Computed values

rhombohedral NbBaSb2 [R-3m] by PET-OMAD-S (machine-learned potential) -> softest optical mode frequency at q = 0 (negative if unstable) 72.12 cm⁻¹
monoclinic GePtS3Se [C2/m] by r²SCAN -> softest optical mode frequency at q = 0 (negative if unstable) 89.00 cm⁻¹, mean κ_lat (T = 300 K) 12.49 W m-1 K-1, average κL at 300 K (isotopically pure) 12.77 W m-1 K-1
rhombohedral LaNa2KI6 [R3] by r²SCAN -> softest optical mode frequency at q = 0 (negative if unstable) 31.20 cm⁻¹, one-third of the trace of the high-frequency dielectric tensor 3.229, directionally averaged long-wavelength refractive index 1.797, Δn (ne − no) 0.000
cubic NaKRbSb [F-43m] by LDA -> softest optical mode frequency at q = 0 (negative if unstable) 69.83 cm⁻¹
Rb2ZnSnTe4 [I-42m], on the lattice of Rb2ZnGeTe4 by PBE0 -> softest optical mode frequency at q = 0 (negative if unstable) 46.79 cm⁻¹
trigonal AlSiTe3 [P-31m] by rVV10 -> softest optical mode frequency at q = 0 (negative if unstable) 59.03 cm⁻¹
Ti2TaW5 [C2/m], +4.5% biaxial strain in the (001) plane by r²SCAN -> softest optical mode frequency at q = 0 (negative if unstable) 107.9 cm⁻¹
tetragonal AgTa8 [I4/mmm] by PET-OMat-S (machine-learned potential) -> softest optical mode frequency at q = 0 (negative if unstable) 68.87 cm⁻¹
orthorhombic Nb2H [C222] by PBEsol -> softest optical mode frequency at q = 0 (negative if unstable) 160.4 cm⁻¹, λe-ph 0.520, electron mean free path λ (300 K) 7.060 nm
rhombohedral CuF3 [R-3c] by WC -> softest optical mode frequency at q = 0 (negative if unstable) 146.1 cm⁻¹
orthorhombic Hf3SiC [Cmcm] by r²SCAN -> softest optical mode frequency at q = 0 (negative if unstable) 96.47 cm⁻¹
hexagonal GaSe [P63/mmc], using the GaS cell parameters by LDA -> softest optical mode frequency at q = 0 (negative if unstable) 34.48 cm⁻¹